| compound | symmetry | theory | remark | result |
|---|---|---|---|---|
| Cu₂InAlTe₄ | I4̄2m | r2SCAN+SOC | - | unit cell volume (16 atoms) 461.2 Å³ |
| Ti₂IrPtNi₂Zn₂ | P4̄m2 | SOGGA | - | cell volume V 105.9 Å³; number of atoms in the cell 8; volume per atom 13.23 Å³ |
| TlAgHg₂Cl₆ | C2/c | r2SCAN+rVV10 | - | volume of the unit cell 1083 Å³; number of formula units Z 4; volume per atom 27.08 Å³ |
| MnCd₃O₄ | Pmmm | HSEsol | not the ground state | unit cell volume (8 atoms) 97.25 Å³ |
| CaPtSi₃ | I4mm | SevenNet-0 (machine-learned potential) | - | cell volume 178.1 Å³; number of atoms in the cell 10 |
| B2 CsAu | - | DFT (r2SCAN) | - | volume of the unit cell 78.45 Å³; number of atoms in the cell 2 |
| HfNb₂N₃ | P3̄m1 | DFT (PBEsol) | - | volume of the unit cell (Z = 1) 64.61 Å³ |
| AcCr(PO4)2 | P-3 | r2SCAN+U | - | conventional cell volume (Z = 1) 148.3 Å³ |
| hexagonal close-packed Zr | - | revPBE | - | unit-cell volume 47.44 Å³; number of atoms in the cell 2 |
| hcp Tb | P63/mmc | DFT (PBE) | not the ground state | unit cell volume 64.90 Å³; number of atoms in the cell 2 |
| ScAg₂Al₃ | P6/mmm | DFT (PBEsol) | - | unit cell volume 105.6 Å³; number of atoms in the cell 6; volume per atom 17.61 Å³ |
| Si₂Sb₂TeSe₅ | P1 | r2SCAN+D3(BJ) | - | volume of the unit cell 274.3 Å³; number of formula units Z 1 |
| InAlN₂ | P4̄m2 | DFT (PBEsol) | - | cell volume V 50.95 Å³; number of formula units Z 1 |
| Ti₂TaNi₂Al₅ | P4/mbm | EAM (force field) | doubtful: it relaxed to a cell whose proportions differ from the given one's by over 8% | unit cell volume 322.5 Å³; number of formula units Z 2 |
| Pt₄GeSi | P4mm | vdW-DF3-opt2 | - | unit cell volume 93.05 Å³; number of formula units Z 1 |
| SrPdH₂ | R3̄m | PET-OMat-S (machine-learned potential) | - | volume of the unit cell (hexagonal axes) 211.5 Å³; number of atoms in the cell 12 |
| MgLa₂SiO₆ | I4/m | DFT (r2SCAN) | - | unit cell volume (20 atoms) 220.5 Å³ |
| LuBiS₃ | C2/m | r2SCAN+rVV10 | - | cell volume V (Z = 8) 1010 Å³ |
| Li₃Mg₂₂ZrGe₁₃ | R3 | DFT (r2SCAN) | - | cell volume V (hexagonal axes) 2499 Å³; number of formula units Z 3 |
| Sc5Ag4Cd | P4/mmm | vdW-DF2 | - | cell volume 219.0 Å³; number of formula units Z 1 |
| AgCNSe | Pnnm | DFT (r2SCAN) | - | unit cell volume 357.1 Å³; number of atoms in the cell 16 |
| Hg₂Cd₂S₃Te | R3m | vdW-DF3-opt2 | - | cell volume V (hexagonal axes) 674.0 Å³; number of formula units Z 3 |
| Li₂SrBi₂ | P4/nmm | r2SCAN+rVV10 | - | volume of the conventional unit cell (Z = 2) 265.7 Å³ |
| Ba₂Sn | Pnma | DFT (r2SCAN) | - | unit cell volume 532.9 Å³; number of atoms in the cell 12 |
| LiAuSb | F-43m | DFT (r2SCAN) | - | unit cell volume (Z = 4) 259.8 Å³ |
| CuAu-ordered GaAlN2 | P-4m2 | DFT (PBE) | - | cell volume V 44.79 Å³; number of formula units Z 1 |
| NdAlGe₂O₇ | P2₁/c | DFT (r2SCAN) | - | cell volume (Z = 4) 535.0 Å³ |
| Ge₄SnSSe₄ | R3m | PET-MAD-S 1.6 (machine-learned potential) | doubtful: it relaxed to a cell whose proportions differ from the given one's by over 8% | volume of the unit cell (hexagonal axes) 726.8 Å³; number of formula units Z 3 |
| Zr₆GaZn | P6̄m2 | PET-OMat-S (machine-learned potential) | - | cell volume V (8 atoms) 166.5 Å³; volume per atom 20.82 Å³ |
| Cs₃PaF₈ | I4/mmm | DFT (r2SCAN) | - | unit cell volume (Z = 2) 534.5 Å³ |
| Ga₃Al₂P₄As | R3m | PET-OMat-S+D3(BJ) (machine-learned potential) | - | unit cell volume (hexagonal axes) 621.5 Å³; number of formula units Z 3 |
| FeAlSb | P3m1 | r2SCAN+rVV10 | - | cell volume 163.1 Å³; number of formula units Z 3 |